[r2SCAN+rVV10] β-CdUO₄: shear modulus = 45 GPa, Young's modulus E = 121 GPa
[PBE] CaPd₂Al₃ (P6/mmm), wavelength: 633, thickness: 10: minimum ħω_p over polarizations = 5.28 eV, R(633 nm) = 55 %, −ε_1/ε_2 at 633 nm = 0.44, CIE 1976 lightness (L*) = 77, a* value = 0.00, CIE b* = 12